| Crystal | Space group | Method | Root mean square Fermi velocity [10⁵ m/s] | Unscreened plasma frequency along a [eV] | b-axis plasma frequency [eV] | Plasma frequency ωp along c [eV] |
|---|---|---|---|---|---|---|
| SrNb₅Se₈ | C2/m, #12 | DFT-r2SCAN | 3.30 | 0.56 | 2.97 | 0.58 |
| HgNbS₂ | P6₃/mmc, #194 | DFT-r2SCAN | 3.51 | 3.78 | 3.78 | 0.83 |